First-principles data

Q: What does r²SCAN+rVV10 give for BaScSn (I4/mmm) (face: (0 0 1))?
A: The {001} Wulff area fraction is 51 %.